First-principles data

Q: What does r²SCAN+rVV10 give for OsCd₈Hg₇Te₈Se₈ [P1, #1]?
A: The net magnetic moment is 0.00 μB per formula unit.

Q: What does DFT-r2SCAN give for Ni₄ScThLa₂ [P2₁/m, #11]?
A: The net magnetic moment is 0.00 μB per formula unit.

Task: estimate the PBE+U result for MnCoLiO₃ [P1̄, #2].
Answer: net magnetic moment 0.00 μB per formula unit

Task: estimate the DFT-PBEsol result for Co₄Ir [R3̄m, #166] (remark: another spin order may be lower).
Answer: net magnetic moment 6.71 μB per formula unit

Q: What does DFT-r2SCAN give for Ti₃Al₁₃O₂₁ [P3̄, #147]?
A: The net magnetic moment is 0.29 μB per formula unit.

Q: What does r²SCAN+U give for Tc₂V₃F₁₅ [P1, #1]?
A: The net magnetic moment is 2.0 μB per formula unit.

Q: What does DFT-PBEsol give for CoMn₆Ge [C2/m, #12] (remark: another spin order may be lower)?
A: The net magnetic moment is 8.33 μB per formula unit.

Task: estimate the DFT-r2SCAN result for SnGa₂MoTa₈ [Cccm, #66].
Answer: net magnetic moment 0.00 μB per formula unit